Calculated properties

compound & symmetry & functional & result \\
\hline
B2 ScCd & Pm-3m & PBEsol & unit cell volume (2 atoms) 42.44 Å³ \\
LuLi$_2$Ag$_3$ & P$\bar{3}$m1 & r2SCAN & unit cell volume (6 atoms) 109.6 Å³ \\
GeScSbSe$_4$ & R3m & PBE+D3(BJ) & unit cell volume (hexagonal axes) 495.4 Å³; number of atoms in the cell 21 \\
Al$_3$GaGeAs$_2$Se & Cm & r2SCAN & unit cell volume 372.9 Å³; number of atoms in the cell 16 \\
Sr$_2$ScNbO$_6$ & Amm2 & PBEsol & unit cell volume (Z = 2) 265.1 Å³; volume per atom 13.26 Å³ \\
Ca$_3$PBr$_3$ & Pm$\bar{3}$m & PET-OMAD-S (machine-learned potential) & unit cell volume (7 atoms) 195.0 Å³; volume per atom 27.86 Å³ \\
BaAgAlAs$_2$ & Cccm & HSE06 & unit cell volume (20 atoms) 485.0 Å³; volume per atom 24.25 Å³ \\
CaMgF$_4$ & P4/mmm & PET-MAD-S 1.6 (machine-learned potential) & unit cell volume (Z = 1) 70.11 Å³ \\
Ba$_3$Sc$_2$Bi$_4$ & C2/m & r2SCAN & unit cell volume 716.1 Å³; number of formula units Z 2 \\
Cu$_3$AsS$_4$ & P$\bar{4}$3m & PBEsol & unit cell volume (Z = 1) 143.1 Å³ \\
Cs$_2$TcF$_6$ & P$\bar{3}$m1 & PET-MAD-S 1.6 (machine-learned potential) & unit cell volume (9 atoms) 167.2 Å³ \\
BiVO$_4$ & Cmmm & PET-MAD-S 1.6 (machine-learned potential) & unit cell volume (12 atoms) 153.3 Å³ \\
Fe$_3$Pt$_2$Ni$_5$ & P4/mmm & PBEsol & unit cell volume (Z = 1) 117.5 Å³; volume per atom 11.75 Å³ \\
MAX-phase Ti$_2$GeC & - & r2SCAN & unit cell volume 106.4 Å³; number of formula units Z 2 \\
Ta$_4$SeS$_7$ & Pm & rev-vdW-DF2 & unit cell volume 233.8 Å³; number of atoms in the cell 12 \\
BaAg$_2$VS$_4$ & I222 & HSE12 & unit cell volume (16 atoms) 383.5 Å³ \\
Hf2Si & P6222 & r2SCAN & unit cell volume 335.0 Å³; number of formula units Z 6; volume per atom 18.61 Å³ \\
Ga$_5$AlN$_6$ & P3m1 & GFN1-xTB (tight binding) & unit cell volume 154.3 Å³; number of atoms in the cell 12; volume per atom 12.86 Å³ \\
Pt$_7$PdGeSi$_7$ & Pm & r2SCAN & unit cell volume (Z = 1) 243.7 Å³ \\
Ba$_3$SrAg$_4$Se$_6$ & Cm & OFR2 & unit cell volume 750.6 Å³; number of formula units Z 2 \\
LiCe$_2$HfS$_5$ & Cmc2$_1$ & r2SCAN & unit cell volume 754.6 Å³; number of formula units Z 4 \\
TlSn2F7 & P312 & r2SCAN+rVV10 & unit cell volume (Z = 1) 205.6 Å³ \\
HfZr$_3$Cu$_4$ & Cm & r2SCAN & unit cell volume 275.4 Å³; number of formula units Z 2 \\
CaAg$_2$Au$_4$Al & R$\bar{3}$m & r2SCAN & unit cell volume (hexagonal axes) 441.6 Å³; number of atoms in the cell 24 \\
La3CuO6 & P2/m & r2SCAN+U & unit cell volume (10 atoms) 148.7 Å³ \\
YHf & C2/m & PET-OMat-S (machine-learned potential) & unit cell volume 213.3 Å³; number of atoms in the cell 8 \\
CuSnO$_2$ & P4mm & PBE+D3(BJ) & unit cell volume (4 atoms) 60.45 Å³ \\
α-cadmium sulphate & - & HSE06 & unit cell volume (Z = 2) 151.4 Å³ \\
CsVOF3 & P4bm & r2SCAN+rVV10 & unit cell volume (Z = 2) 190.7 Å³ \\
Pa$_2$OF$_8$ & C2/m & r2SCAN & unit cell volume (Z = 2) 338.1 Å³ \\
rhombohedral K2Sn2O3 & R-3m & r2SCAN+rVV10 & unit cell volume (hexagonal axes) 435.5 Å³; number of atoms in the cell 21 \\
GaTi$_4$Ge$_3$Te$_4$ & P$\bar{4}$2m & r2SCAN & unit cell volume 258.5 Å³; number of atoms in the cell 12 \\